- Sr2Ca2MgCdP4 [Cm]: OFR2 computed band gap 1.3 eV
- HgInGaTe4 [I-4]: DFT-r2SCAN lowest optical phonon at the zone centre (negative if imaginary) 39.40 cm⁻¹
- CuAg4Ga4 [I4/mmm, no. 139]: DFT-r2SCAN colour CIELAB (L*) 90, colour CIELAB (a*) 0.00, colour CIELAB (b*) 1, colour CIELAB (C*) 1
- TbV4Fe8 [I4/mmm, no. 139]: DFT-r2SCAN field gradient Vzz (V) 2.99 ×10²¹ V/m², field gradient's asymmetry (V) 0.61, quadrupole coupling size (V) 3.76 MHz, highest NQR line (V) 0.775 MHz